Simulation summary

hexagonal Fe3Sc2Si(0001) surface (P6_3/mmc, #194), Sc-terminated, with 3 Fe beneath
functional: r²SCAN
work function: 2.58 eV

BaAg3Cd2 (P6/mmm), (21-30) surface
functional: r²SCAN
work function: 3.04 eV

orthorhombic NiHf3O(001) surface (Cmcm, #63), no spin
functional: r²SCAN
work function: 3.21 eV

orthorhombic Ga4Ag4Sr3(101) surface (Immm, #71)
functional: r²SCAN
work function: 2.57 eV

tetragonal RuNb(001) surface, Nb-terminated, with Ru beneath
functional: r²SCAN
work function: 3.98 eV

trigonal FeMn3Te6(2-1-12) surface (P-31c, #163)
functional: r²SCAN
work function: 5.05 eV

cubic Sn2Ba6NH(110) surface (Fm-3m, #225)
functional: r²SCAN
work function: 1.90 eV

AlHf2C MAX phase(10-10) surface, 14.0 Å film
functional: TM
work function: 3.92 eV

rhombohedral Hf2Te3(0001) surface (R-3, #148)
functional: r²SCAN+rVV10
work function: 3.51 eV

cubic NiAsSe(210) surface (P2_13, #198), terminated by Se (out of AsSe), with half a layer of Ni, As (out of AsSe) and Ni beneath
functional: r²SCAN
work function: 5.14 eV

cubic Ni3Rh(111) surface (Pm-3m, #221), 6.2 Å film
functional: r²SCAN
work function: 4.86 eV

tetragonal Sn4Ag(101) surface (P4/nbm, #125), 8.8 Å film
functional: r²SCAN
work function: 4.18 eV

tetragonal Pd2GdSi2(103) surface (I4/mmm, #139)
functional: r²SCAN
work function: 4.14 eV

LaCo2B2 (I4/mmm), (101) surface, ending in B over Co
functional: r²SCAN
work function: 4.45 eV

MoSi2-type Ni2Ta(112) surface, no spin
functional: r²SCAN
work function: 3.80 eV

tetragonal Ga2Fe5Si(001) surface (I4/mmm, #139)
functional: r²SCAN
work function: 4.19 eV